Simulation summary

formula  symmetry  functional  remark  result
AuPt  P-6m2, No. 187  EAM (force field)  doubtful: it relaxed to a cell whose proportions differ from the given one's by over 8%  unit cell volume (Z = 1) 34.26 Å³
O3RuTi  Cc, No. 9  PBE+U  -  unit cell volume 212.2 Å³; number of formula units Z 4; volume per atom 10.61 Å³
La4O4Se3  Amm2, No. 38  PBEsol  -  unit cell volume 448.9 Å³; number of formula units Z 2
MoPt4  I4/mmm  PET-MAD-S 1.6 (machine-learned potential)  -  unit cell volume 153.1 Å³; number of formula units Z 2
Hg2SSe2Zn  Imm2, No. 44  Stillinger-Weber (force field)  -  unit cell volume 302.2 Å³; number of atoms in the cell 12
CsHgTe3Y  Cmcm, No. 63  r²SCAN+rVV10  -  unit cell volume (Z = 4) 882.5 Å³; volume per atom 36.77 Å³
CeClMoO4  Pc, No. 7  PBE0  -  unit cell volume (Z = 4) 444.4 Å³; volume per atom 15.87 Å³
α-quartz SiO2  P3221  PBEsol+D3  -  unit cell volume 105.4 Å³; number of formula units Z 3
CdHg2MgTe4  I-42m, No. 121  PBEsol  -  unit cell volume 547.1 Å³; number of formula units Z 2
Al2LaPd4  I4/mmm, No. 139  r2SCAN  -  unit cell volume (Z = 2) 242.8 Å³
Al3As5Ga2  Imm2, No. 44  WC  -  unit cell volume 459.5 Å³; number of formula units Z 2
NO3Zr8  C2/m, No. 12  r2SCAN  -  unit cell volume (24 atoms) 388.1 Å³; volume per atom 16.17 Å³
Sr24Sn3CO32  Pm-3m  r²SCANh  -  unit cell volume 1015 Å³; number of atoms in the cell 60; volume per atom 16.91 Å³
GaIn5Te8  I-4, No. 82  r2SCAN  -  unit cell volume 931.3 Å³; number of atoms in the cell 28
Ag3Ga  Pm-3m, No. 221  r2SCAN  -  unit cell volume 67.79 Å³; number of atoms in the cell 4
AsGa4PSb2  P3m1, No. 156  PET-MAD-S 1.6 (machine-learned potential)  -  unit cell volume (8 atoms) 201.1 Å³